{"compound": "Be2C3Ti2", "space_group": "No. 166", "method": "r²SCAN", "total magnetic moment per formula unit [μB]": 0.00}
{"compound": "Al2CoCu", "space_group": "No. 123", "method": "LDA+SOC", "magnetic moment [μB per formula unit]": 0.00}
{"compound": "Be4CdTe5", "space_group": "No. 119", "method": "r2SCAN+rVV10", "net moment [μB/formula unit]": 0.00}
{"compound": "Mn4TaW", "space_group": "No. 216", "method": "r²SCAN", "magnetic moment per formula unit [μB]": 0.00}